| Compound | Symmetry | Theory | Result |
|---|---|---|---|
| rock-salt TaC | Fm-3m | LDA | conventional cell volume 85.86 Å³; number of formula units Z 4 |
| ordered Mg0.5Cd0.5Se | P3m1 | MACE-MPA-0+D3(BJ) (machine-learned potential) | conventional cell volume 110.2 Å³; number of atoms in the cell 4 |
| Li2IrGa | F-43m | PET-OMAD-S (machine-learned potential) | conventional cell volume 207.1 Å³; number of atoms in the cell 16 |
| SnF4 | Ccce | r2SCAN+rVV10 | conventional cell volume (20 atoms) 232.0 Å³ |
| MoNiAg2Al6 | Amm2 | r²SCAN | conventional cell volume (Z = 2) 298.1 Å³ |
| WMg2O5 | Cmcm | r²SCAN | conventional cell volume 383.0 Å³; number of atoms in the cell 32; volume per atom 11.97 Å³ |
| NiAgO2 | Pnma | r²SCAN | conventional cell volume 189.6 Å³; number of formula units Z 4 |
| B8 AlAs | - | MACE-MPA-0 (machine-learned potential) | conventional cell volume (Z = 2) 74.21 Å³; volume per atom 18.55 Å³ |
| Be2SiC2 | Pmm2 | r²SCAN | conventional cell volume (35 atoms) 287.4 Å³; volume per atom 8.210 Å³ |
| SnBeF4 | P21/m | r2SCAN+rVV10 | conventional cell volume 166.1 Å³; number of formula units Z 2 |
| Zr3RuOs2 | P-3m1 | r²SCAN | conventional cell volume 104.8 Å³; number of formula units Z 1; volume per atom 17.46 Å³ |
| Co2Cs2O5 | C2/c | r2SCAN+U | conventional cell volume (Z = 4) 671.0 Å³ |
| ScHfSb | P4/nmm | r²SCAN | conventional cell volume 137.2 Å³; number of formula units Z 2 |
| Mg3Y2Sc | P4/mmm | PBEsol | conventional cell volume 151.5 Å³; number of formula units Z 1; volume per atom 25.25 Å³ |
| Zn5MgTe6 | P3m1 | MACE-MPA-0 (machine-learned potential) | conventional cell volume 367.7 Å³; number of atoms in the cell 12; volume per atom 30.65 Å³ |
| WO3 | R3 | r²SCAN | conventional cell volume (hexagonal axes, Z = 12) 814.6 Å³ |
| MgSnSe | P4/nmm | r2SCAN+rVV10 | conventional cell volume 1091 Å³; number of formula units Z 16 |
| Al3NiRh2 | P4/mmm | optB88-vdW | conventional cell volume (6 atoms) 78.19 Å³ |
| Er2CI2 | P-3m1 | r2SCAN+D4 | conventional cell volume 132.2 Å³; number of formula units Z 1; volume per atom 26.44 Å³ |
| NaSbTe2 | C2/c | MACE-MPA-0 (machine-learned potential) | conventional cell volume 548.8 Å³; number of atoms in the cell 16; volume per atom 34.30 Å³ |
| Cu2Rh3 | R-3m | r2SCAN+SOC | conventional cell volume (hexagonal axes) 194.9 Å³; number of atoms in the cell 15 |
| TlGeBr3 | Pnma | r2SCAN+rVV10 | conventional cell volume (Z = 4) 593.2 Å³; volume per atom 29.66 Å³ |
| Ta3CN2 | Amm2 | PET-OMat-S (machine-learned potential) | conventional cell volume 140.9 Å³; number of atoms in the cell 12 |
| cubic BaZrO3 | Pm-3m | PBEsol | conventional cell volume 74.56 Å³; number of formula units Z 1; volume per atom 14.91 Å³ |